First-principles data

Crystal & Space group & Theory & net spin moment [μ_B/atom] \\
\hline
fcc scandium dihydride & - & r²SCAN & 0.00 \\
HfFe2Si2 & I4/mmm & r²SCAN & 0.00 \\
HgAg$_3$CsTe$_3$ & Cmme, No. 67 & r2SCAN+rVV10 & 0.00 \\
NiPaP & P$\bar{6}$m2, No. 187 & r²SCAN & 0.00 \\
PtRa & P6$_3$/mmc, No. 194 & r²SCAN & 0.00 \\
RhCoFeMn & F$\bar{4}$3m, No. 216 & PBE & 2.23 \\
PtCa$_2$ & Pnma, No. 62 & r²SCAN & 0.00 \\
Pd$_5$MgSe & P4/mmm, No. 123 & r²SCAN & 0.00 \\